Ba₃MgZn₂ (No. 123)
functional: r2SCAN
formation energy: -0.12 eV/atom